First-principles data

compound  space group  functional  result
InAsSe  P21/m  r2SCAN+rVV10  cell volume V (Z = 2) 156.1 Å³
CdTl4O3  R-3m  DFT-r2SCAN  conventional cell volume (hexagonal axes) 502.1 Å³; number of atoms in the cell 24
NaLi2Cu3As2  R-3m  DFT-r2SCAN  unit cell volume (hexagonal axes) 409.4 Å³; number of atoms in the cell 24
AgSbSe3  C2/m  AM05  unit-cell volume (Z = 4) 549.4 Å³
Al3GaIn2N6  P3m1  PET-OMAD-S+D3(BJ) (machine-learned potential)  unit cell volume (Z = 1) 115.9 Å³
Pb7InZr8O24  P1  B3LYP  cell volume V 600.8 Å³; number of formula units Z 1; volume per atom 15.02 Å³
InNbO3  Cc  DFT-r2SCAN  unit cell volume 1205 Å³; number of formula units Z 16
In2SiSe  I-42d  r2SCANh  volume of the unit cell (16 atoms) 459.5 Å³; volume per atom 28.72 Å³
W3VNb2  Cmmm  DFT-PBE  unit cell volume (Z = 2) 194.0 Å³
LuBiAl2O6  P4/mmm  rev-vdW-DF2  unit cell volume 103.1 Å³; number of atoms in the cell 10
Pd5AgPt2Mg4  C2/m  MACE-MPA-0 (machine-learned potential)  volume of the unit cell 386.7 Å³; number of atoms in the cell 24; volume per atom 16.11 Å³
Ti2Te3  C2/m  r2SCAN+rVV10  cell volume V 502.6 Å³; number of formula units Z 4; volume per atom 25.13 Å³
Ga2Cu4Y  I4/mmm  SevenNet-l3i5 (machine-learned potential)  conventional cell volume 211.0 Å³; number of atoms in the cell 14
Au5AgCo  R3m  DFT-r2SCAN  unit cell volume (hexagonal axes) 353.4 Å³; number of atoms in the cell 21
Ga2Ni2Ca  P4/nmm  DFT-r2SCAN  unit cell volume 164.2 Å³; number of atoms in the cell 10
Rh2Ge  Pnma  PET-OMat-S (machine-learned potential)  cell volume 171.1 Å³; number of atoms in the cell 12; volume per atom 14.26 Å³
silicon diselenide  P63/mmc  rev-vdW-DF2  conventional cell volume (Z = 2) 122.6 Å³; volume per atom 20.43 Å³
In6As5Sb  P3m1  PET-OMat-S (machine-learned potential)  cell volume V 369.2 Å³; number of formula units Z 1
Sc2RhPt  P4/mmm  r2SCAN+rVV10  cell volume V 67.82 Å³; number of atoms in the cell 4
SnGeSi4  P3m1  GFN1-xTB (tight binding)  unit cell volume 143.2 Å³; number of atoms in the cell 6
PdIrLaSb2  P4/nmm  SevenNet-0 (machine-learned potential)  volume of the conventional unit cell (Z = 2) 227.4 Å³
LiSc2Al2Si2  C2/m  DFT-PBE  cell volume V (Z = 2) 243.3 Å³
Al4N3P  Cm  DFT-PBEsol  cell volume 201.7 Å³; number of atoms in the cell 16
AlZnIr2  P4/mmm  DFT-HSE06  unit cell volume 53.65 Å³; number of formula units Z 1; volume per atom 13.41 Å³
AlInO3  R32  DFT-PBEsol  unit-cell volume (hexagonal axes) 316.4 Å³; number of atoms in the cell 30; volume per atom 10.55 Å³
Ru3Ti2Sc  P4/mmm  DFT-r2SCAN  unit cell volume 90.12 Å³; number of atoms in the cell 6; volume per atom 15.02 Å³
hcp ruthenium  -  revTPSS  conventional cell volume (2 atoms) 26.74 Å³; volume per atom 13.37 Å³
RuIr  Pm-3m  DFT-r2SCAN  volume of the unit cell 29.38 Å³; number of atoms in the cell 2
BaSc2Ag3  P4/mmm  vdW-DF2  cell volume V 152.9 Å³; number of atoms in the cell 6; volume per atom 25.48 Å³
PdCoGe2Si2  R3m  MACE-MPA-0 (machine-learned potential)  unit cell volume (hexagonal axes, 18 atoms) 281.2 Å³
Sn8AuPd  C222  DFT-PBE  cell volume (Z = 2) 508.7 Å³
InCa3N  Pm-3m  DFT-r2SCAN  unit cell volume (Z = 1) 119.5 Å³